DFT results

## molybdenum sulfide selenide (MoSeS) (#187)
r2SCAN+rVV10 shifted to the HSE06 gap results
theoretical energy difference ΔE (absorption onset minus band gap): 0.84 eV
photon energy at which the direct absorption coefficient reaches 10 μm⁻¹: 2.07 eV
coefficient of direct absorption for 589 nm light: 13 per μm
ideal solar cell efficiency for a 0.5 μm thick absorber with direct absorption only: 13.0 %

## MgSnSb2 (#122), Nb-for-Sn substitution
r2SCAN+rVV10 with HSE06 band edges results
zero-phonon transition energy for hole capture by the q = -1 defect: 0.70 eV
relaxation energy for hole capture in charge state -1: 0.07 eV
E_em (radiative h⁺ capture, initial charge -1): 0.63 eV
luminescence band width at 300 K for capture of a hole by the defect with charge -1: 0.14 eV

## Ca8PdAu2 (Cm)
DFT-r2SCAN results
principal component of the electric field gradient at the palladium site: 2.32 ×10²¹ V/m²
palladium electric field gradient (EFG) asymmetry parameter: 0.40
magnitude of C_Q(Pd): 37.0 MHz
maximum palladium nuclear quadrupole resonance (NQR) frequency: 10.8 MHz

## CoVTe2 (#64)
r2SCAN+rVV10 results
net spin moment: 0.00 Bohr magnetons per atom

## CaZn (#63)
DFT-r2SCAN results
C44: 15.9 GPa
C55: 28.0 GPa
C66: 19.2 GPa

## sodium hexafluoroantimonate(V) (NaSbF6) (#225), (110)-oriented surface, top layer 2 F, then NaSbF2, from the bulk band edges
DFT-HSE06 results
surface ionization potential: 11.73 eV

## Mn2TiS4 (#8), under biaxial strain of +1.6% in the (001) plane
PBEsol+DMFT results
largest lasting magnetic moment of any d shell in the paramagnetic regime: 4.366 μB
maximum equal-time d-shell moment: 4.427 μB

## barium aluminosilicate (BaAl2Si2O8) (#147)
DFT-r2SCAN results
rigidity modulus: 37.9 GPa
Young's modulus E: 99.6 GPa
Poisson ratio: 0.31
density: 3.28 g/cm^3
modulus of hydrostatic compression: 86.5 GPa
universal anisotropy index (5G_V/G_R + K_V/K_R − 6): 0.74
experiment: BaAl2Si2O8 (celsian, C2/c): Young's modulus 100 GPa (ceramic), Poisson's ratio 0.32 (298 K), density 3.37 g/cm³ (given as specific gravity)

## Y3PdPt2Sn3 (#189)
DFT-r2SCAN results
rigidity modulus: 55.4 GPa
Young's modulus E: 143 GPa
Poisson ratio: 0.29
density: 9.54 g/cm^3
modulus of hydrostatic compression: 112 GPa
universal anisotropy index (5G_V/G_R + K_V/K_R − 6): 0.21

## Ge5P12S5 (#6)
r2SCAN+rVV10 results
mean atomic volume: 21.3 Å^3/atom

## In2AuBi3 (Cm)
HSE12s+SOC results
mean atomic volume: 28.8 Å^3/atom

## Ge2Si3 (Cm)
HSE12s results
theoretical E_gap: 1.00 eV

## Cmc2_1 aluminum tetraoxycarbide (110)/R-3 zinc metatitanate (0001)
r2SCAN+rVV10 with HSE06 band edges results
band offset VBM(Al4CO4) − VBM(ZnTiO3): 0.92 eV
band offset CBM(Al4CO4) − CBM(ZnTiO3): 1.37 eV

## LaTiAlGe2 (#119), neutral Al-on-La antisite defect, 25-atom supercell, elemental reference states
rVV10 results
remark: doubtful: it includes the strain energy of another functional's geometry
formation energy: 3.29 eV

## CoPTe (#29)
DFT-r2SCAN results
C11: 302 GPa
C12: 41.2 GPa
C13: 38.5 GPa
C22: 269 GPa
C23: 35.5 GPa
C33: 308 GPa

## CaSn2F6 (#2), holes
r2SCAN + SOC results
Seebeck coefficient (1e+18 cm⁻³ doping, 600 K): 723 μV/K
Seebeck coefficient (1e+19 cm⁻³ doping, 600 K): 525 μV/K
Seebeck coefficient (1e+20 cm⁻³ doping, 600 K): 327 μV/K
Seebeck coefficient (1e+21 cm⁻³ doping, 600 K): 131 μV/K